Computed values

trigonal Ga$_{4}$In$_{2}$P$_{3}$Sb$_{3}$ (space group No. 156); PBEsol; unit cell volume: 311.9 Å³; number of atoms in the cell: 12; volume per atom: 25.99 Å³
trigonal In$_{2}$Au$_{5}$Sb$_{2}$ (space group No. 164); MS-B86bl; unit cell volume: 199.7 Å³; number of atoms in the cell: 9; volume per atom: 22.19 Å³
tetragonal B$_{2}$NAs (space group No. 115); PET-OMat-S (machine-learned potential); unit cell volume: 38.96 Å³; number of formula units Z: 1
orthorhombic Sr$_{2}$GeSi (space group No. 38); r2SCAN; unit cell volume: 225.8 Å³; number of formula units Z: 2
orthorhombic AgSbS$_{2}$ (space group No. 62); r²SCAN+D3(BJ); unit cell volume (Z = 4): 369.4 Å³; volume per atom: 23.09 Å³
double perovskite NbLuSr$_{2}$O$_{6}$; r2SCAN; unit cell volume (20 atoms): 275.3 Å³
h-Al$_{2}$Ti; r2SCAN; unit cell volume (12 atoms): 188.5 Å³; volume per atom: 15.71 Å³
rhombohedral WLuMg$_{2}$O$_{6}$ (space group No. 146); PBEsol; unit cell volume (hexagonal axes): 337.4 Å³; number of formula units Z: 3; volume per atom: 11.25 Å³
Au (space group Im-3m); LDA; unit cell volume (2 atoms): 33.45 Å³
Zr3NbO (space group Pm-3m); r2SCAN; unit cell volume: 90.35 Å³; number of atoms in the cell: 5; volume per atom: 18.07 Å³
Fe2VAl (space group P4/mmm); PBEsol; unit cell volume: 44.92 Å³; number of atoms in the cell: 4; volume per atom: 11.23 Å³
monoclinic Sn$_{2}$Li$_{4}$S$_{5}$O (space group No. 8); PBEsol; unit cell volume (24 atoms): 468.3 Å³; volume per atom: 19.51 Å³
NbNi3Se5 (space group P4/mmm); r²SCAN+rVV10; unit cell volume: 152.7 Å³; number of formula units Z: 1
monoclinic CaB$_{2}$O$_{4}$ (space group No. 5); r2SCAN; unit cell volume: 255.4 Å³; number of atoms in the cell: 28; volume per atom: 9.120 Å³
tetragonal LaCaSi$_{4}$ (space group No. 119); r2SCAN; unit cell volume: 256.2 Å³; number of atoms in the cell: 12
monoclinic SnZn$_{16}$Si$_{7}$O$_{40}$ (space group No. 8); r2SCAN; unit cell volume: 1769 Å³; number of formula units Z: 2
cubic Si$_{3}$Ge$_{5}$ (space group No. 215); PBE; unit cell volume: 179.2 Å³; number of formula units Z: 1; volume per atom: 22.40 Å³
LaCu3Ga2Rh2O12 (space group Pn-3); r2SCAN; unit cell volume (40 atoms): 403.2 Å³
rhombohedral Al$_{2}$Ga$_{2}$N$_{3}$As (space group No. 160); PBE; unit cell volume (hexagonal axes, Z = 3): 324.0 Å³
CuAu3InSb (space group R3m); PET-MAD-S 1.6 (machine-learned potential); unit cell volume (hexagonal axes, Z = 3): 345.5 Å³; volume per atom: 19.20 Å³
Hf4ZrTi3O4 (space group Cm); PBEsol; unit cell volume (24 atoms): 334.9 Å³; volume per atom: 13.96 Å³
rhombohedral Sr$_{2}$NaKBr$_{6}$ (space group No. 146); PBEsol; unit cell volume (hexagonal axes): 1065 Å³; number of atoms in the cell: 30; volume per atom: 35.51 Å³
hexagonal Nb$_{3}$MgSe$_{6}$ (space group No. 182); r2SCAN; unit cell volume (Z = 2): 430.0 Å³
orthorhombic Tl$_{2}$Rb$_{3}$CsCl$_{10}$ (space group No. 25); PET-MAD-S 1.6 (machine-learned potential); unit cell volume: 552.2 Å³; number of formula units Z: 1
monoclinic Ga$_{2}$AlLi$_{3}$O$_{6}$ (space group No. 12); rSCAN; unit cell volume (Z = 2): 191.9 Å³
KNaMg2H6 (space group Fm-3m); r2SCAN; unit cell volume: 477.2 Å³; number of atoms in the cell: 40
trigonal PbH$_{2}$CdO$_{2}$Cl$_{2}$ (space group No. 156); HSE06; unit cell volume: 136.3 Å³; number of atoms in the cell: 8
Au2GaAlSe4 (space group I-42m); MACE-MPA-0 (machine-learned potential); unit cell volume (16 atoms): 402.8 Å³; volume per atom: 25.18 Å³
tetragonal Re$_{5}$Mo$_{3}$ (space group No. 123); LDA; unit cell volume (Z = 1): 118.1 Å³
cubic CuPd$_{2}$As (space group No. 225); SCAN; unit cell volume: 225.8 Å³; number of formula units Z: 4
rhombohedral TiZrPbSnO$_{6}$ (space group No. 160); revPBE+U; unit cell volume (hexagonal axes, 30 atoms): 426.8 Å³; volume per atom: 14.22 Å³
CaSnN₂ (space group P6₃/mmc, no. 194); HSE06; unit cell volume: 207.2 Å³; number of formula units Z: 4; volume per atom: 12.95 Å³